At the r2SCAN level, Bi₂BaO [P-3m1, trigonal] shows a K0 of 24 GPa.